First-principles data

## Ga₂SeS (P2₁/m)
LDA results
volume of the conventional unit cell: 178.6 Å³
number of formula units Z: 2
volume per atom: 22.32 Å³

## rock-salt LuSe (Fm-3m)
PBE+D3 results
volume of the conventional unit cell (Z = 4): 175.8 Å³

## HfGeO4 (I41/a)
PBEsol results
volume of the conventional unit cell: 244.8 Å³
number of atoms in the cell: 24

## fcc Mg
EAM (force field) results
volume of the conventional unit cell: 90.74 Å³
number of atoms in the cell: 4
volume per atom: 22.69 Å³

## Sc₂Ta₆Be₂C₉ (R3̄m)
r2SCAN results
volume of the conventional unit cell (hexagonal axes): 609.3 Å³
number of formula units Z: 3

## FeTe (P6₃/mmc)
MS-PBEl results
volume of the conventional unit cell (Z = 2): 71.38 Å³
volume per atom: 17.85 Å³

## Mg4InGaAs2N8 (Pm)
PBEsol results
volume of the conventional unit cell: 196.9 Å³
number of atoms in the cell: 16
volume per atom: 12.30 Å³

## CdLa₂ (Cmcm)
PET-MAD-S 1.6 (machine-learned potential) results
remark: doubtful: it relaxed to a cell whose proportions differ from the given one's by over 8%
volume of the conventional unit cell (Z = 4): 378.5 Å³

## Be₄IrIn (F4̄3m)
AM05 results
volume of the conventional unit cell: 252.3 Å³
number of atoms in the cell: 24

## CuAg (P21/m)
HSE06 results
volume of the conventional unit cell (4 atoms): 59.89 Å³

## Ru₂Cu (P6₃/mmc)
HSE06 results
volume of the conventional unit cell (Z = 2): 79.08 Å³

## Lu₂Pt₂Al (Immm)
SevenNet-l3i5 (machine-learned potential) results
volume of the conventional unit cell (10 atoms): 202.4 Å³

## La3Al (Pm-3m)
r2SCAN results
volume of the conventional unit cell: 123.9 Å³
number of formula units Z: 1

## RbLi₄Br₅ (I4̄)
r²SCAN+rVV10 results
volume of the conventional unit cell: 563.6 Å³
number of formula units Z: 2
volume per atom: 28.18 Å³

## CdTe (I4/m)
PBEsol results
volume of the conventional unit cell (16 atoms): 646.2 Å³

## TlMgMnCl₅ (C2/c)
r²SCAN+U+rVV10 results
volume of the conventional unit cell (Z = 4): 836.5 Å³